Computed values

When monoclinic Pb$_{2}$CaI$_{6}$ (C2/m) is calculated with r2SCAN+rVV10, the unit-cell volume (18 atoms) is 753.1 Å³ and the volume per atom is 41.84 Å³.
When monoclinic TlSbO$_{2}$ (C2/c) is calculated with vdW-DF-cx, the volume of the unit cell is 319.8 Å³ and the number of formula units Z is 4.
We ran r2SCAN+rVV10 on Ag2HgGeTe4 (I-4) and found that its volume of the unit cell is 507.0 Å³ and its number of atoms in the cell is 16.
We ran r²SCAN on CaPtIn6 (P4/mmm) and found that its volume of the conventional unit cell (Z = 1) is 202.4 Å³.
When Sc3GaAlN5 (I4mm) is calculated with SCAN, the unit cell volume (20 atoms) is 210.6 Å³.
When fcc copper is calculated with LDA, the cell volume V is 44.46 Å³ and the number of atoms in the cell is 4.
When trigonal Al$_{3}$Rh$_{2}$ (P$\bar{3}$m1) is calculated with SevenNet-0 (machine-learned potential), the unit cell volume is 77.78 Å³, the number of atoms in the cell is 5 and the volume per atom is 15.56 Å³.
We ran GGA-PBE on diamond cubic silicon and found that its conventional cell volume (8 atoms) is 163.4 Å³ and its volume per atom is 20.42 Å³.
When orthorhombic Ru$_{2}$MgSe$_{5}$ (Pmn2$_{1}$) is calculated with r2SCAN+rVV10, the volume of the conventional unit cell (80 atoms) is 1519 Å³.
We ran PET-OMat-S (machine-learned potential) on orthorhombic Mn$_{3}$S$_{2}$Se (Immm) and found that its conventional cell volume (Z = 2) is 203.3 Å³ and its volume per atom is 16.95 Å³.
When NiBiSe (P213) is calculated with GGA-PBEsol, the conventional cell volume (12 atoms) is 232.6 Å³.
When AsNO (I212121) is calculated with SCAN, the volume of the unit cell (Z = 4) is 177.2 Å³.
We ran PET-OMat-S (machine-learned potential) on hexagonal SnNiSc (P6$_{3}$mc) and found that its cell volume V (Z = 2) is 110.6 Å³ and its volume per atom is 18.44 Å³.
We ran r²SCAN on triclinic BiAg$_{3}$S$_{2}$Se$_{2}$ (P1) and found that its unit cell volume is 212.1 Å³, its number of formula units Z is 1 and its volume per atom is 26.52 Å³.
We ran MACE-MPA-0 (machine-learned potential) on triclinic Ni$_{9}$Nb$_{4}$Ti$_{2}$ (P$\bar{1}$) and found that its unit cell volume (Z = 1) is 202.0 Å³.
When TaTi2SiC4 (P3m1) is calculated with MACE-MPA-0 (machine-learned potential), the volume of the unit cell (8 atoms) is 101.9 Å³.
We ran r2SCAN+rVV10 on orthorhombic SbO$_{2}$F (Pnnm) and found that its unit cell volume is 197.9 Å³ and its number of atoms in the cell is 16.
We ran r2SCAN+U on monoclinic Fe$_{3}$GeO$_{6}$ (C2) and found that its volume of the unit cell is 869.6 Å³ and its number of formula units Z is 8.
When CdSnO2 (P4/nmm) is calculated with PBE+D3(BJ), the volume of the unit cell is 129.9 Å³ and the number of atoms in the cell is 8.
We ran r²SCAN on orthorhombic Ga$_{3}$RhSc$_{2}$ (Fmmm) and found that its unit cell volume is 822.2 Å³ and its number of atoms in the cell is 48.
When tetragonal Sn$_{3}$Ba$_{4}$O$_{10}$ (I4/mmm) is calculated with SOGGA, the volume of the unit cell is 503.8 Å³, the number of formula units Z is 2 and the volume per atom is 14.82 Å³.
We ran MACE-MPA-0 (machine-learned potential) on rhombohedral Ga$_{2}$AsBi (R3m) and found that its unit cell volume (hexagonal axes) is 342.1 Å³ and its number of atoms in the cell is 12.
When trigonal CeNa$_{2}$F$_{6}$ (P321) is calculated with r²SCAN, the conventional cell volume (Z = 1) is 112.3 Å³ and the volume per atom is 12.48 Å³.
We ran r²SCAN on TmBi2O4Br (P4/mmm) and found that its unit cell volume is 137.0 Å³ and its number of formula units Z is 1.